Computed values

Task: estimate the r²SCAN result for glassy Fe0.59B0.32Co0.09 (remark: a learned potential made the glass).
Answer: harmonic specific heat at 100 K 0.223 J/(g K), harmonic specific heat at 150 K 0.332 J/(g K), harmonic specific heat at 200 K 0.405 J/(g K), harmonic specific heat at 250 K 0.453 J/(g K), harmonic specific heat at 300 K 0.487 J/(g K) and harmonic specific heat at 400 K 0.527 J/(g K)

Q: What does r²SCAN+rVV10 give for the (001) surface plane of Al9Ni2Ca3 (#71) (without spin polarization)?
A: The surface energy is 1.2 J/m2.

Task: estimate the r²SCAN+rVV10 with HSE06 band edges result for cubic Ag(111) on a cubic MgSc2S4(110) substrate (remark: this method failed a lab check: a barrier's change between two metals on one substrate).
Answer: barrier height ΦBn 0.388 eV and barrier height ΦBp 2.22 eV

Q: What does r²SCAN give for Fe7Ta6 (#166)?
A: The single-crystal elastic constant C11 is 351 GPa, the single-crystal elastic constant C12 is 120 GPa, the single-crystal elastic constant C13 is 110 GPa, the single-crystal elastic constant C33 is 350 GPa, the single-crystal elastic constant C44 is 84.0 GPa and the single-crystal elastic constant C14 is 7.1 GPa.

Task: estimate the r²SCAN result for Zn2Si2As3P (#5) (remark: signs depend on the cell's orientation).
Answer: r52 1.51 pm/V and r22 -0.04 pm/V

Task: estimate the r²SCAN result for Sc5Sn2 (C2/c).
Answer: spontaneous magnetization 0.14 T and P(EF) -28 %

Task: estimate the r²SCAN+D3(BJ) result for C6H16O14 (#2) (at p = 2 GPa).
Answer: electron effective mass m* 0.67 mₑ

Task: estimate the r²SCAN+rVV10 result for the Cr(110)–YTaO4(−111) interface (remark: this method failed a lab check: a work of adhesion's change between two substrates).
Answer: interface separation energy 1.52 J/m2, interfacial work of adhesion (bounded above by 2γ of the metal) 1.52 J/m2 and equilibrium contact angle 121 deg

Q: What does r²SCAN give for B-Ta2O5?
A: The Ta RMS displacement per axis at 298 K is 0.059 angstrom and the O RMS displacement per axis at 298 K is 0.077 angstrom.

Q: What does MS-B86bl give for orthorhombic tridymite (SiO2) (C2221) (remark: doubtful)?
A: The directional harmonic mean hole mass ⟨1/mh*⟩⁻¹ is 2.162 mₑ.

Q: What does r²SCAN shifted to the HSE06 gap give for NpF4 (#15)?
A: The RI at 589 nm (vibration direction 55° from a) is 1.61, the refractive index at 19° from [001] at a wavelength of 589 nm is 1.65 and the refractive index along the b axis at 589 nm is 1.66.

Q: What does r²SCAN+U give for PdCuNaF6 (#102)?
A: The net magnetic moment μ is 0.0 μB per atom.

Q: What does r²SCAN give for AlB2-type TiB2?
A: The average atomic basin volume of titanium from Bader analysis is 8.3 Å^3 and the average atomic basin volume of boron from Bader analysis is 8.6 Å^3.

Task: estimate the HSE result for Ga2As2Te5 (#164).
Answer: computed Eg (direct) 0.65 eV

Q: What does r²SCAN give for CdRhCsH6 (#149)?
A: The hole effective mass in the ab plane is 0.80 mₑ and the mh* along c is 2.9 mₑ.

Task: estimate the r²SCAN+rVV10 and r²SCAN result for CaLaAsS (R3m) (remark: signs depend on the cell's orientation).
Answer: e15 coefficient -0.03 C m⁻², e22 coefficient 0.04 C m⁻², e31 coefficient 0.12 C m⁻² and e33 coefficient -0.06 C m⁻²

Q: What does r²SCAN give for In9Cd5Ni21Sb7 (#174)?
A: The V/N is 17 Å³ per atom.

Q: What does r²SCAN give for Rh2MgCaO5 (#58)?
A: The formation energy is -1.9 eV/atom.

Task: estimate the GGA-PBEsol result for WTa2SiC4 (#156) ((0001) in-plane biaxial strain of +1.6%).
Answer: lowest zone-center optical phonon frequency (negative if imaginary) 54.81 cm-1

Q: What does r²SCAN give for the (011) surface plane of CuLaS2 (#14) (outermost layer Cu, subsurface S)?
A: The direction-averaged surface stress (tensile positive) is 0.7 N/m.

Q: What does PET-MAD-S 1.6 (machine-learned potential) give for InCuCd2S4 (#121)?
A: The lowest zone-center optical phonon frequency (negative if imaginary) is 59.94 cm-1, the mean phonon thermal conductivity κph at a temperature of 300 K is 7.004 W/m-K, the lattice thermal conductivity κ⊥ (normal to c) at 300 K is 6.896 W/m-K, the lattice contribution to the c-axis thermal conductivity at 300 K is 7.220 W/m-K and the mean κ_lat of the monoisotopic crystal at T = 300 K is 7.111 W/m-K.

Task: estimate the r²SCAN+rVV10 result for amorphous C64H26B10 at 2.076 g/cm³ (remark: a learned potential made the glass).
Answer: harmonic specific heat at 500 K 1.53 J/(g K) and harmonic specific heat at 600 K 1.75 J/(g K)

Task: estimate the GGA-PBEsol result for C38-type AlMnGe (+2% equibiaxial strain in (110), other strain components zero) (remark: without LO-TO splitting).
Answer: maximum zone-center phonon frequency (no LO-TO splitting) 310 cm-1

Q: What does r²SCAN give for RuFeBaAs2 (#119)?
A: The Ba 5p electron count per atom (filled states) is 6.0, the EF-referenced center of mass of the occupied Ba 5p partial DOS is -14.13 eV, the Fe 3d electron count per atom (filled states) is 6.7, the EF-referenced center of mass of the occupied Fe 3d partial DOS is -2.85 eV, the Ru 4d electron count per atom (filled states) is 7.5 and the EF-referenced center of mass of the occupied Ru 4d partial DOS is -2.61 eV.